[vdW-DF3-opt1] Ti₈MoWRh₆ (I4/mmm): unit cell volume (32 atoms) = 472.9 Å³
[HISS] Ge3Si2C (P3m1): unit cell volume (6 atoms) = 106.7 Å³, volume per atom = 17.78 Å³
[SCAN] V₅Ge₃ (I4/mcm): unit cell volume = 433.9 Å³, number of formula units Z = 4, volume per atom = 13.56 Å³
[DFT (LDA)] Sc₃Pd₂Au (P4/mmm): unit cell volume (6 atoms) = 104.5 Å³
[DFT (r2SCAN)] YCuSc₄S₈ (R3m): unit cell volume (hexagonal axes, 42 atoms) = 917.3 Å³
[LAK] KLiZnTe2 (P3m1): unit cell volume (5 atoms) = 152.6 Å³
[DFT (r2SCAN)] chalcopyrite BeSiAs₂: unit cell volume = 303.0 Å³, number of atoms in the cell = 16
[r2SCAN+D3] HfNI (Pmmn): unit cell volume = 143.0 Å³, number of atoms in the cell = 6
[vdW-DF] Hg₂SSe (P3m1): unit cell volume = 122.3 Å³, number of formula units Z = 1, volume per atom = 30.57 Å³
[HISS] NbAuLi (Cmme): unit cell volume (12 atoms) = 203.6 Å³
[r2SCAN+D3(BJ)] HfSnS₂Te₂ (P2/m): unit cell volume = 164.9 Å³, number of atoms in the cell = 6, volume per atom = 27.48 Å³
[DFT (LDA)] hexagonal Na₃Bi (P6₃/mmc): unit cell volume (8 atoms) = 232.2 Å³
[optPBE-vdW] Al₂IBr (C2/m): unit cell volume (16 atoms) = 596.7 Å³
[r2SCAN+rVV10] Ba₈SbP₃I₄ (R3̄m): unit cell volume (hexagonal axes, 48 atoms) = 1981 Å³
[PBE+D3] SnSiSe₄ (P2): unit cell volume = 521.0 Å³, number of formula units Z = 3
[DFT-PBEsol] HgSe (R3m): unit cell volume (hexagonal axes) = 1039 Å³, number of atoms in the cell = 36